Calculated properties

Within BEEF-vdW, TlInBi2O8 (space group C2/m) is found to have an ω_max(Γ) of the simulation cell of 613.0 1/cm.